Computed values

PrPdIn in P-62m by r²SCAN -> volume of the conventional unit cell 212.2 Å³, number of atoms in the cell 9, volume per atom 23.58 Å³
BaCoPtO4 in P1, triclinic by r2SCAN+U -> volume of the conventional unit cell 379.7 Å³, number of formula units Z 4
L12 Ni3In by BEEF-vdW -> volume of the conventional unit cell (Z = 1) 53.37 Å³, volume per atom 13.34 Å³
CaLaCo4As4 in P4/mmm, tetragonal by r²SCAN -> volume of the conventional unit cell 167.9 Å³, number of formula units Z 1
BiFe2O5 in Pbam, orthorhombic by r2SCAN+U -> volume of the conventional unit cell 384.0 Å³, number of atoms in the cell 32
NdB4 in P4/mbm, tetragonal by B3LYP -> volume of the conventional unit cell 218.2 Å³, number of atoms in the cell 20
Ta2Ir6B in Fm-3m by GGA-PBE -> volume of the conventional unit cell (Z = 4) 517.7 Å³, volume per atom 14.38 Å³
Lu2CuS4 in I4/mmm by GGA-PBEsol -> volume of the conventional unit cell 262.9 Å³, number of atoms in the cell 14
CuAg3Ga2Al2Te8 in C2 by HSE -> volume of the conventional unit cell (Z = 2) 955.7 Å³
La2YRh3C6 in C2, monoclinic by SevenNet-l3i5 (machine-learned potential) -> volume of the conventional unit cell 352.3 Å³, number of atoms in the cell 24, volume per atom 14.68 Å³
Mo2Ru2CoIrSi6 in Fmm2 by HSE -> volume of the conventional unit cell (48 atoms) 717.2 Å³
PdNiSi2 in Pmmn by PET-OMat-S (machine-learned potential) -> volume of the conventional unit cell 104.6 Å³, number of atoms in the cell 8
Au4ZrS4 in I-42m, tetragonal by SCAN+rVV10 -> volume of the conventional unit cell (18 atoms) 393.9 Å³
SrCaN2H in P-1 by PET-OMat-S (machine-learned potential) -> volume of the conventional unit cell (10 atoms) 165.5 Å³
TiPt6Si4 in P-6m2 by HSE -> volume of the conventional unit cell 163.7 Å³, number of formula units Z 1
Nb4VCN4 in P-6m2, hexagonal by HSE -> volume of the conventional unit cell (Z = 1) 103.5 Å³